Compound	Space group	Theory	Real permittivity ε′ at 633 nm	Optical dielectric constant (imaginary part, 633 nm)
orthorhombic LaCuSi3	Cmmm, orthorhombic	r2SCAN	-2.4	18